With hybrid DFT (HSE06), we obtain for HfAlNbN₃ (space group P-3m1) (ordered P-3m1 structure with 33% unlike-atom pairs) (remark: doubtful: it includes the strain energy of another functional's geometry) an energy of formation of -1.26 eV/atom.